DFT results

Q: What does PET-MAD-S 1.6 (machine-learned potential) give for ullmannite-type IrSbSe?
A: The volume of the conventional unit cell is 243.7 Å³ and the number of atoms in the cell is 12.

Q: What does DFT (r2SCAN) give for trigonal C2Ge5Si5 in P3m1?
A: The volume of the conventional unit cell is 216.6 Å³ and the number of formula units Z is 1.

Q: What does PET-OMAD-S (machine-learned potential) give for tetragonal Ca2Mg3InZn6 in I4mm?
A: The volume of the conventional unit cell (Z = 2) is 466.4 Å³.

Q: What does r²SCAN+D4 give for monoclinic C8H7NS2 in P21?
A: The volume of the conventional unit cell (36 atoms) is 400.6 Å³.

Q: What does DFT (r2SCAN) give for TlPd2S3 in R-3m?
A: The volume of the conventional unit cell (hexagonal axes, Z = 6) is 793.1 Å³.

Q: What does DFT (r2SCAN) give for monoclinic Ba6IrO2 in C2/c?
A: The volume of the conventional unit cell (36 atoms) is 1597 Å³ and the volume per atom is 44.36 Å³.

Task: estimate the DFT (PBEsol) result for MoNi3 in Pmmn.
Answer: volume of the conventional unit cell 91.44 Å³ and number of atoms in the cell 8

Task: estimate the r²SCAN+SOC result for tetragonal MoNi2Al in P4/mmm.
Answer: volume of the conventional unit cell (Z = 1) 49.07 Å³

Q: What does rev-vdW-DF2 give for trigonal WMoS2Se2 in P3m1?
A: The volume of the conventional unit cell is 115.0 Å³ and the number of formula units Z is 1.

Q: What does DFT (r2SCAN) give for orthorhombic GdNiH3 in Cmcm?
A: The volume of the conventional unit cell is 191.8 Å³, the number of atoms in the cell is 20 and the volume per atom is 9.590 Å³.

Q: What does PET-OMat-S (machine-learned potential) give for Al6Co2Ni in P-31m?
A: The volume of the conventional unit cell (9 atoms) is 123.2 Å³ and the volume per atom is 13.69 Å³.

Task: estimate the DFT (r2SCAN) result for cubic Ti2MoZn in Fm-3m.
Answer: volume of the conventional unit cell (16 atoms) 247.7 Å³ and volume per atom 15.48 Å³

Q: What does rVV10 give for trigonal TiWSSe3 in P3m1?
A: The volume of the conventional unit cell (6 atoms) is 127.7 Å³.

Task: estimate the DFT (PBE) result for rhombohedral Si2GeSn in R3m.
Answer: volume of the conventional unit cell (hexagonal axes) 298.2 Å³ and number of formula units Z 3

Q: What does DFT (r2SCAN) give for orthorhombic FeGaGe in Fddd?
A: The volume of the conventional unit cell (48 atoms) is 698.9 Å³ and the volume per atom is 14.56 Å³.

Q: What does DFT (r2SCAN) give for trigonal Ba3ZrSn2O9 in P-3m1?
A: The volume of the conventional unit cell is 215.1 Å³ and the number of atoms in the cell is 15.

Q: What does DFT-LDA give for monoclinic YGa2AlN4 in Pm?
A: The volume of the conventional unit cell is 98.49 Å³, the number of atoms in the cell is 8 and the volume per atom is 12.31 Å³.

Task: estimate the DFT (r2SCAN) result for orthorhombic W2Au10ZnPd3 in Amm2.
Answer: volume of the conventional unit cell 530.6 Å³ and number of formula units Z 2

Task: estimate the rVV10 result for Pd3TeS2Se3 in P3m1.
Answer: volume of the conventional unit cell (Z = 1) 187.0 Å³ and volume per atom 20.78 Å³

Q: What does PET-OMAD-S (machine-learned potential) give for rocksalt CdO?
A: The volume of the conventional unit cell is 103.7 Å³ and the number of formula units Z is 4.

Task: estimate the DFT (r2SCAN) result for orthorhombic BaSiH2 in Pnma.
Answer: volume of the conventional unit cell (Z = 4) 297.8 Å³

Task: estimate the SevenNet-0 (machine-learned potential) result for monoclinic AuAlO3 in C2/c.
Answer: volume of the conventional unit cell 231.7 Å³ and number of atoms in the cell 20

Q: What does optB88-vdW give for Hf2CN in P4/mmm?
A: The volume of the conventional unit cell (4 atoms) is 48.64 Å³.

Task: estimate the vdW-DF3-opt2 result for trigonal ZrPt2S5Se in P3m1.
Answer: volume of the conventional unit cell (9 atoms) 178.9 Å³